Simulation summary

With r2SCAN, we obtain for MnAl (space group Pm-3m) (remark: doubtful) a unit-cell volume (Z = 1) of 27.89 Å³.
Calculations on Na2PtP2 (space group P21/c) with r2SCAN+rVV10 yield a unit-cell volume of 175.4 Å³ and a number of formula units Z of 2.
With r2SCAN+rVV10, we obtain for TlUOBr4 (space group C2/m) a unit-cell volume (14 atoms) of 416.9 Å³.
Calculations on TiTa2Al4 (space group I4/mmm) with EAM (force field) yield a unit-cell volume of 254.6 Å³ and a number of formula units Z of 2.
With r2SCAN, we obtain for BaRuGa3 (space group I4mm) a unit-cell volume of 234.7 Å³, a number of formula units Z of 2 and a volume per atom of 23.47 Å³.
With BEEF-vdW, we obtain for Mg3LaZr2 (space group P4/mmm) a unit-cell volume of 148.1 Å³ and a number of formula units Z of 1.
With LDA, we obtain for Y3AsBi2 (space group P-3m1) a unit-cell volume of 162.2 Å³ and a number of formula units Z of 1.
With PBE, we obtain for MnFePt2 (space group I-4m2) (remark: not the ground state) a unit-cell volume of 115.8 Å³ and a number of atoms in the cell of 8.
Calculations on PbGe3Te4 (space group R-3m) with N12 yield a unit-cell volume (hexagonal axes) of 663.7 Å³ and a number of atoms in the cell of 24.
With PET-OMat-S (machine-learned potential), we obtain for geikielite (MgTiO3) (space group R-3) a unit-cell volume (hexagonal axes, 30 atoms) of 316.5 Å³.
Calculations on Rh5PdPt6 (space group Immm) with r2SCAN yield a unit-cell volume of 352.6 Å³, a number of atoms in the cell of 24 and a volume per atom of 14.69 Å³.
Calculations on Co3Cu4Al5 (space group Cmm2) with PBEsol yield a unit-cell volume (24 atoms) of 306.7 Å³ and a volume per atom of 12.78 Å³.
With PBEsol, we obtain for CSi4 (space group C2) a unit-cell volume of 307.8 Å³ and a number of formula units Z of 4.
Calculations on Pb3MgSnSe5 (space group R3m) with PET-OMat-S (machine-learned potential) yield a unit-cell volume (hexagonal axes) of 832.8 Å³, a number of atoms in the cell of 30 and a volume per atom of 27.76 Å³.
Calculations on Sr3SSe2 (space group Immm) with PBEsol yield a unit-cell volume of 344.1 Å³, a number of atoms in the cell of 12 and a volume per atom of 28.67 Å³.
With r2SCAN+D3(BJ), we obtain for InGa2 (space group Fd-3m) a unit-cell volume of 491.5 Å³ and a number of formula units Z of 8.
Calculations on dhcp Al with PBE yield a unit-cell volume of 66.31 Å³ and a number of atoms in the cell of 4.
With r2SCAN+U, we obtain for Lu2BiGa3Mo2O12 (space group I41/acd) a unit-cell volume (160 atoms) of 1968 Å³ and a volume per atom of 12.30 Å³.
Calculations on Sc6Zn2CO (space group Fm-3m) with r2SCAN yield a unit-cell volume (40 atoms) of 690.6 Å³.
Calculations on Ag2W2O7 (space group P-1) with HSE06 yield a unit-cell volume of 327.6 Å³ and a number of atoms in the cell of 22.
Calculations on PdCu (space group C2/m) with PET-MAD-S 1.6 (machine-learned potential) yield a unit-cell volume (8 atoms) of 106.1 Å³ and a volume per atom of 13.26 Å³.
With r2SCAN+rVV10, we obtain for TlOBr (space group R-3m) a unit-cell volume (hexagonal axes, 18 atoms) of 367.7 Å³.
With r2SCAN, we obtain for Ruddlesden-Popper Ba2SnO4 (space group I4/mmm) a unit-cell volume of 230.3 Å³, a number of formula units Z of 2 and a volume per atom of 16.45 Å³.
With PBEsol, we obtain for 10H-SiC (space group P3m1) a unit-cell volume (Z = 10) of 206.7 Å³.
With PBE, we obtain for CoCuAl2 (space group P4/mmm) a unit-cell volume (4 atoms) of 49.85 Å³ and a volume per atom of 12.46 Å³.
Calculations on YPd2Si2 (space group I4/mmm) with PBEsol yield a unit-cell volume (Z = 2) of 166.3 Å³ and a volume per atom of 16.63 Å³.
Calculations on BaPbTiSnO6 (space group I-4) with MACE-MPA-0+D3(BJ) (machine-learned potential) yield a unit-cell volume (Z = 2) of 264.9 Å³.
Calculations on PbGe (space group Imm2) with r2SCAN yield a unit-cell volume (16 atoms) of 507.1 Å³.
With r2SCAN, we obtain for BaPtIrGa2 (space group I-4m2) a unit-cell volume of 210.0 Å³, a number of formula units Z of 2 and a volume per atom of 21.00 Å³.
With r2SCAN+rVV10, we obtain for Cd4Te3Se (space group Pmm2) a unit-cell volume of 263.6 Å³ and a number of formula units Z of 1.
Calculations on V2Ru3Ge2 (space group R3m) with PBEsol yield a unit-cell volume (hexagonal axes) of 299.7 Å³ and a number of atoms in the cell of 21.
Calculations on Sn3SeS5 (space group R3) with HSE06+D3(BJ) yield a unit-cell volume (hexagonal axes) of 601.1 Å³ and a number of atoms in the cell of 27.